RbKCa2P2 [P4mm] by PBEsol → harmonic mean of the directional hole effective masses 0.918 m_e, G_Hill 11.38 GPa, E_Hill 29.72 GPa, elastic constant C11 52.38 GPa, elastic constant C12 4.88 GPa
CaAl₂Se₂Te₂ [Cccm] by mBEEF → harmonic mean of the directional hole effective masses 0.590 m_e